Computed values

Compound  Symmetry  Case  Theory  Remark  Result
C10H8IN3NiO  C2/m  -  r²SCAN+rVV10  -  mean Bader charge (Ni) 0.83 e; mean Bader charge (C) 0.20 e; mean Bader charge (O) -0.45 e; mean Bader charge (N) -0.86 e; mean Bader charge (H) 0.09 e; mean Bader charge (I) -0.50 e
Y5Sn3  P63/mcm  -  r²SCAN+rVV10  -  computed band gap 0.0 eV
MnFe2PdPt2  P4mm  same cell size and shape as MnFe2PdNi2  hybrid DFT (HSE06)  doubtful: it relaxed to a cell whose proportions differ from the given one's by over 8%  density of states within about 0.2 eV of the Fermi level 0.260 states/eV per atom; spin polarisation near the Fermi level -35.57 %; largest spin moment on one atom 4.265 μB
YMoN3  C2/c  at 300 kelvin  DFT (r2SCAN)  -  lattice thermal conductivity 6.0 W/(m K); isotopically pure lattice thermal conductivity 6.0 W/(m K); lattice thermal conductivity in 100 nm grains 4.3 W/(m K); lattice thermal diffusivity 2.9 mm²/s; isochoric heat capacity 2.05 MJ/(m³ K); heat capacity weighted anharmonic linewidth percent of frequency 1.9
Zn(SH)2  Fdd2  -  hybrid DFT (HSE06)  -  computed band gap 4.3 eV
Mn3Ni4Al  Im-3m  -  DFT (r2SCAN)  -  strain at the best simple match to MgAl2O4(001) that keeps its symmetry 1.7 %
CaYCu2Si4  Amm2  -  DFT (r2SCAN)  -  colour CIELAB (L*) 78; colour CIELAB (a*) -1; colour CIELAB (b*) 4; colour CIELAB (C*) 4
Zr3Au6Fe2Co  C2/m  -  DFT (LDA)  -  density of states within about 0.4 eV of the Fermi level 0.717 states/eV per atom
amorphous Al–Hf–O (25 at.% Al, 12.5 at.% Hf and 62.5 at.% O)  -  substitutional C on the Al site, site average, EF − EV = 0, elemental references: C (graphite), Al (fcc)  DFT (r2SCAN)  the same calculation in HSE06 failed its lab check; a learned potential made the glass  formation energy (charge +1) 4.22 eV; formation energy (charge 0) 7.85 eV; formation energy (charge -1) 10.11 eV
AmSb  Fm-3m  (110) surface, ending in AmSb over AmSb  r²SCAN+rVV10  -  outer atoms move out from slab middle (Am) -0.08 Å; outer atoms move out from slab middle (Sb) 0.01 Å
YCuGa5  P4/mmm  -  PET-OMat-S (machine-learned potential)  -  lowest optical phonon at the zone centre (negative if imaginary) 64.60 cm⁻¹
NiRh4  I4/m  -  DFT (r2SCAN)  -  formation energy 0.0 eV/atom
AgBi4F13  I-4  -  DFT (r2SCAN)  -  elastic constant (C11) 84.1 GPa; elastic constant (C12) 33.6 GPa; elastic constant (C13) 35.2 GPa; elastic constant (C33) 99.5 GPa; elastic constant (C44) 25.4 GPa; elastic constant (C66) 34.1 GPa
Sr4Ag2Ga  R-3m  -  DFT (r2SCAN)  -  interband ε2 (0.5 eV) 40; interband ε2 (0.75 eV) 43; interband ε2 (1 eV) 44; interband ε2 (1.25 eV) 28; interband ε2 (1.5 eV) 18; interband ε2 (2 eV) 6.4
Co2Ge  P4/nmm  -  DFT (r2SCAN)  -  width of hyperbolic range 0.00 eV; mean interband ε2 from 800 to 2500 nm 45
ScIr2Al  P4/mmm  -  DFT (r2SCAN)  -  states at the Fermi level per eV per atom of its element (Sc 3d) 0.061; states at the Fermi level per eV per atom of its element (Ir 5d) 0.30; states at the Fermi level per eV per atom of its element (Al 3p) 0.071